Q: What does LDA give for a slab model of the (010) surface of SrWO4 (≈12-Å-thick layer, indices in the ordered crystal's lattice basis)?
A: The ionization energy is 7.19 eV.

Q: What does HSE06 give for a (010)-oriented triclinic Sn2P2O7 surface (Sn termination above O, from the bulk band edges)?
A: The surface ionization energy is 6.12 eV.

Task: estimate the HSE06 result for a (100)-oriented La2NBi surface (space group P4/nmm) (11.9 Å thick).
Answer: surface ionization energy 2.88 eV

Task: estimate the r²SCAN+U result for a (010)-oriented Sr2VO(AsO4)2 surface (space group Cc) (2 O termination above Sr and As, from the bulk band edges).
Answer: surface ionization energy 5.77 eV

Task: estimate the LDA result for a (100)-oriented perovskite CdSnO3 surface (5.6 Å thick).
Answer: surface ionization energy 6.40 eV

Q: What does LDA give for a (110)-oriented ordered Ga0.2Al0.8N surface (space group I4/m) (9.1 Å thick)?
A: The surface ionization energy is 5.13 eV.

Q: What does HSE12s give for the (010) surface of AgMnO4 (space group P21/c) (8.3 Å film)?
A: The surface ionization energy is 7.51 eV.

Task: estimate the r²SCAN+U result for a (100)-oriented ZnNiP4O12 surface (space group C2/c) (O termination above PO, from the bulk band edges).
Answer: surface ionization energy 9.06 eV

Task: estimate the HSE06 result for the (10-1) surface of Sr2BiV3O11 (space group P-1) (ending in O over O, O, SrO, SrVO, BiVO2 and V, from the bulk band edges).
Answer: surface ionization energy 7.52 eV

Task: estimate the r2SCAN result for a (001)-oriented double perovskite Ba2GdNbO6 surface (space group I4/m) (O termination above 2 Ba, from the bulk band edges).
Answer: surface ionization energy 4.03 eV

Q: What does HSE06 give for a (010)-oriented TeSeO4 surface (space group Cc) (O termination above TeO2, from the bulk band edges)?
A: The surface ionization energy is 7.93 eV.

Q: What does HSE06 give for a (001)-oriented beta-CsBiS2 surface (3.6 Å thick)?
A: The surface ionization energy is 4.84 eV.

Task: estimate the r2SCAN result for a (131)-oriented β-FeP4 surface (P termination above P and Fe, from the bulk band edges).
Answer: surface ionization energy 5.47 eV

Task: estimate the r²SCAN+rVV10 result for the (100) surface of PtGeSe (space group P213).
Answer: surface ionization energy 5.40 eV

Q: What does BEEF-vdW give for a (100)-oriented ordered In0.5Ga0.5N surface (space group Pmc21) (8.3 Å thick)?
A: The surface ionization energy is 5.57 eV.

Q: What does HSE06 give for a (10-1)-oriented RbCrO3Cl surface (space group P21/c) (Cl termination above a half layer of O, Cr (out of CrO), Rb (out of RbO), O (out of RbO), O (out of CrO), Cl, a half layer of O and CrO, from the bulk band edges)?
A: The surface ionization energy is 8.90 eV.

Q: What does LDA give for a two-dimensional (2D) nanosheet of AgCrO3F (space group C2/m) (2-layer-thick film)?
A: The surface ionization energy is 7.88 eV.

Q: What does r2SCAN give for a (111)-oriented Rb2B12H12 surface (space group Fm-3) (3 H termination above Rb, from the bulk band edges)?
A: The surface ionization energy is 6.98 eV.

Q: What does r²SCAN+rVV10 give for the (010) surface of Li2ZnSnS4 (space group Pc)?
A: The surface ionization energy is 6.49 eV.

Task: estimate the HSE06+D3(BJ) result for a two-dimensional (2D) nanosheet of NpSe3 (space group P21/m) (1-layer).
Answer: surface ionization energy 5.86 eV

Q: What does rev-vdW-DF2 give for a two-dimensional (2D) nanosheet of ordered GaTe0.5Se0.5 (space group P63mc) (3-layer-thick film) (remark: doubtful)?
A: The surface ionization energy is 5.66 eV.

Task: estimate the r2SCAN result for a (010)-oriented KClO3 surface (space group Pnma) (O termination above KClO, from the bulk band edges).
Answer: surface ionization energy 7.27 eV

Q: What does HSE06 give for a (001)-oriented sillimanite-type LiZn(SO4)F surface (2 O termination above Zn, from the bulk band edges)?
A: The surface ionization energy is 8.59 eV.

Q: What does r2SCAN give for a (100)-oriented ordered In0.4Ga0.4Al0.2As surface (space group I-4m2) (8.2 Å thick)?
A: The surface ionization energy is 5.19 eV.

Q: What does r2SCAN give for a (3-2-12)-oriented Sr6YGa(BO3)6 surface (space group R-3) (O termination above O and 2 O, from the bulk band edges)?
A: The surface ionization energy is 6.45 eV.

Task: estimate the LDA result for a (001)-oriented Y2HfO5 surface (space group Cmcm) (16.1 Å thick).
Answer: surface ionization energy 4.71 eV

Task: estimate the r2SCAN result for a (100)-oriented MgBe2O3 surface (space group Imm2).
Answer: surface ionization energy 6.17 eV

Task: estimate the HSE06 result for a (0001)-oriented Ca3Mg2Cu2Sb4 surface (space group P-3m1) (Mg termination above Sb, from the bulk band edges).
Answer: surface ionization energy 2.91 eV

Task: estimate the HSE06 result for a Sb atom occupying a Se lattice site in a sheet of HgTeSe2 (sublattice concentration 1/24) (remark: doubtful).
Answer: ionization energy 5.88 eV

Task: estimate the PBEsol result for the (100) surface of HfSe (space group I41md) (10.6 Å film).
Answer: surface ionization energy 3.92 eV

Task: estimate the r2SCAN result for a (10-12)-oriented BiTiTaO6 surface (space group P-31c) (2 O termination above 2 O and TiTa, from the bulk band edges).
Answer: surface ionization energy 6.23 eV

Task: estimate the r2SCAN result for a (010)-oriented CuCdGaS3 surface (space group Cm).
Answer: surface ionization energy 5.36 eV